Simulation summary

monoclinic Ba₂MoO₃F₄ (space group Cc, #9) was studied in r2SCAN, where its maximum phonon frequency equals 954 cm⁻¹, its frequency of the highest longitudinal optical (LO) mode at the Γ point equals 952 cm⁻¹, its first moment of the normalized phonon density of states equals 278 cm⁻¹, its Debye temperature Θ_D based on the mean phonon frequency ⟨ω⟩ equals 533 K, its largest gap in the vibrational density of states (VDOS) equals 131 cm⁻¹ and its E_ZPE equals 51.7 meV/atom.
VMnNi2 (space group I4/mmm) was studied in r2SCAN, where its first-neighbor distance r(Ni–Ni) equals 2.54 Å and its V–Mn nearest-neighbor distance equals 2.54 Å.
Within r2SCAN with HSE06 band edges, nitrogen replacing oxygen (NO) in monoclinic SbO₂F (space group Cc, #9) (4a site (0.24, 0.38, 0.26), in equilibrium with the host's decomposition products) is found to have an E_f(q = +3, E_F = E_VBM) of 0.62 eV, an E_f(q = +2, E_F = E_VBM) of 1.69 eV, an E_f(q = 0, E_F = E_VBM) of 4.98 eV and an E_f(q = -1, E_F = E_VBM) of 8.07 eV.
orthorhombic Rb₄ClF₃ (space group Cmmm, #65) was studied in r2SCAN+rVV10, where its effective electron mass in the b direction equals 0.47 m_0, its m_e* along a equals 0.47 m_0 and its electron effective mass along c equals 0.48 m_0.
tetragonal ZrVBi intermetallic (space group I4/mmm, #139) (spin polarization neglected) was studied in r2SCAN+rVV10, where its density ρ equals 9.31 g/cm³, its cohesive energy equals 4.68 eV atom⁻¹ and its D(E_F) equals 0.571 per eV per atom.
Within HSE06, triclinic Fe₁₀O₉F₁₁ (space group P1, #1) is found to have a calculated energy gap of 1.69 eV.
Within GLLB-SC, Sn2HgZnS4 (space group Cm) is found to have an electron effective mass of 0.22 m_0.
Within r2SCAN, tetragonal Co₂RhGa₄ intermetallic (space group I4/mmm, #139) is found to have a 450 nm reflectance of 49 %, a 550 nm reflectance of 52 %, a 633 nm reflectance of 54 % and a 650 nm reflectance of 54 %.
orthorhombic Ag₂PO₄(001) surface (space group Fddd, #70) (11.8 Å thin film) was studied in HSE06 (remark: doubtful: it includes the strain energy of another functional's geometry), where its surface energy σ equals 0.61 J m-2.
Within r2SCAN, ScHf2NiIr2Al3 (space group Amm2) is found to have a ΔH_f of -0.90 eV atom⁻¹.
Nitrogen replacing oxygen (NO) in orthorhombic Cd₂BeO₃ (cadmium beryllium oxide) (space group Cmc2₁, #36) (on the 8b lattice site at 0.14, 0.19, 0.55) was studied in r2SCAN with HSE06 band edges, where its no. of unpaired e⁻ (charge +1) equals 2, its no. of unpaired e⁻ (charge 0) equals 1 and its no. of unpaired e⁻ (charge -1) equals 0.00.
Within r2SCAN, a neutral Fe vacancy in D019 Fe3Sn (space group P63/mmc) (Fe-rich) is found to have an E_f (unrelaxed) of 1.07 eV and a variation of the total magnetic moment of -2.5 μB.